Crystal; Symmetry; System; Method; Remark; Result
Au3InGaSb; P21/m; -; r²SCAN; -; "hyperbolic window width 0.00 eV; average interband contribution to Im(ε) in the 800–2500 nm range 72"
orthorhombic BaRh2Zn5; Immm, #71; -; r²SCAN; -; "optical absorption per unit volume of a small spherical particle in water between 400 and 700 nm 26 μm²/μm³; optical absorption per unit volume of a small spherical particle in water between 700 and 1350 nm 5.5 μm²/μm³"
trigonal CuSbTeO6; P-31c, #163; -; r²SCAN; -; bulk modulus 90.9 GPa
tetragonal MgNiIn4; P4/mmm, #123; -; r2SCAN+rVV10, for the best-conducting or the mean polarisation; -; E_pl of the lowest plasmon mode (best-conducting or average polarization) 11.76 eV
monoclinic TbPaSe4; C2/m, #12; -; r2SCAN+rVV10 shifted to the HSE06 gap; -; "static refractive index n(0) 2.59; high-frequency dielectric constant ε_∞ 6.72; refractive index at a wavelength of 589 nm 2.93; double refraction at long wavelengths 0.368; Δn(589 nm) 0.572; direct absorption edge (α = 1 μm⁻¹) 2.21 eV"
monoclinic InSb2Se; C2/m, #12; p-type conduction; HSE06 + SOC; -; "maximum power factor per unit relaxation time (PF/τ) at 300 K 6.5 ×10¹⁰ W/(m K² s); maximum power factor per unit relaxation time (PF/τ) at 600 K 16 ×10¹⁰ W/(m K² s); maximum power factor per unit relaxation time (PF/τ) at 900 K 26 ×10¹⁰ W/(m K² s)"
Li5MnPt6; Immm; no spin; HSE06; doubtful: it includes the strain energy of another functional's geometry; energy difference ΔE with respect to the ferromagnetically initialised state 3440 meV per Mn atom
hexagonal Ti2Al (10-10) surface; P63/mmc, #194; 3.9 Å slab; MEAM (force field); -; surface energy γ 1.56 J m⁻²
B3 beryllium selenide; -; -; PBEsol, with the gap widened to HSE06's; -; "optical dielectric constant ε_∞ with the gap opened to match HSE06 5.5; static dielectric constant ε_0 with a scissor correction to the HSE06 gap 7.0"
orthorhombic Ti2OF5; Imm2, #44; Nb_Ti, 1/8 substitution; r²SCAN; -; "lattice parameter a 5.548 Å; b 7.653 Å; lattice parameter c 5.564 Å; doped-site bond distance d_avg, averaged over the 6 nearest neighbours 1.967 Å; lattice volume change on a per-atom basis 2.570 %"
orthorhombic Zr3MnB7; Cmcm, #63; -; r²SCAN; -; "average Bader volume per Zr atom 12.4 Å³; average Bader volume per Mn atom 9.1 Å³; average Bader volume per B atom 9.2 Å³"
C36H30Ge2O2; P-1; -; r2SCAN+rVV10; -; "electron effective mass along the b axis 2.7 m_0; effective electron mass at 12° to the [1−11] direction 3.8 m_0; effective electron mass at 25° to the [10−1] direction 7.6 m_0"
tetragonal Ca2IrN2; I4/mmm, #139; -; r²SCAN; -; "absorptive part of the interband relative permittivity at 0.5 eV 31; absorptive part of the interband relative permittivity at 0.75 eV 12; absorptive part of the interband relative permittivity at 1 eV 7.9; absorptive part of the interband relative permittivity at 1.25 eV 4.8; absorptive part of the interband relative permittivity at 1.5 eV 4.1; absorptive part of the interband relative permittivity at 2 eV 11"
orthorhombic Sr2ZrVO6; Pnma, #62; -; r2SCAN+U; -; "max. atomic-sphere spin moment m_s 0.76 μ_B; energy of the lowest competing magnetic order relative to the lowest altermagnetic order -14 meV per magnetic atom"
monoclinic CuGaOS; P21/c, #14; -; r2SCAN + SOC; The undoped crystal's own electrons and holes change the coefficient by 10 μV/K or more up to 10¹⁹ per cm³ at 600 K and up to 10²⁰ at 900 K, and the second set's often at heavier doping and lower temperature too. Those values, of which some even have their sign reversed, hang on the gap, and on giving electrons and holes the same relaxation time. r2SCAN usually makes a gap too narrow. HSE06 gives these bands a gap of 1.33 eV; "intrinsic Seebeck coefficient along the direction of highest electrical conductivity at 300 K -530 μV K⁻¹; intrinsic Seebeck coefficient along the direction of highest electrical conductivity at 600 K -249 μV K⁻¹; intrinsic Seebeck coefficient along the direction of highest electrical conductivity at 900 K -264 μV K⁻¹; undoped Seebeck coefficient along the second-best conducting direction at 600 K -370 μV K⁻¹; undoped Seebeck coefficient along the second-best conducting direction at 900 K -163 μV K⁻¹"
cubic Mg4Se3S; Pm-3m, #221; -; r2SCAN shifted to the HSE06 gap; -; "direct absorption edge (α = 10 μm⁻¹) 4.73 eV; α at 589 nm (direct transitions only) 0.00 per μm; ideal solar cell efficiency for a 0.5 μm thick absorber with direct absorption only 0.2 %"
rhombohedral Y3ScZn8; R3m, #160; -; r²SCAN; -; "absorptive part of the interband relative permittivity at 3 eV 9.3; absorptive part of the interband relative permittivity at 5 eV 11"
rhombohedral Cd6HgSe7; R3m, #160; neutral Va_Se (site 1 of 7), 42 atoms per supercell, pure elements as reference; r2SCAN+D3(BJ); -; formation energy E_f 3.00 eV
tetragonal ZrTaZn6; P4/mmm, #123; -; r²SCAN; -; heat of formation -0.19 eV per atom
orthorhombic HfZrSb (210) surface; Pnma, #62; -; r²SCAN; -; work function Φ 3.98 eV
rhombohedral Y8AsTe4S3; R-3m, #166; -; r2SCAN+rVV10; -; "average Bader volume per Y atom 16.3 Å³; average Bader volume per As atom 32.7 Å³; average Bader volume per Te atom 39.2 Å³; average Bader volume per S atom 28.1 Å³"
Fr2Na3Cl5; C2/m; -; HSE06; -; calculated minimum direct band gap 5.683 eV
cubic ScHfRhCu; F-43m, #216; -; r²SCAN; -; "N(E_F) with SOC 0.66 per eV per atom; atomization energy per atom with SOC 5.37 eV per atom"
monoclinic BeAs2; C2/c, #15; Va_As, crystallographic site 4e at (0, 0.07, 0.25), synthesis conditions most favoring the defect; r2SCAN with HSE06 band edges; further charges may be stable; defect formation energy at mid-gap 2.58 eV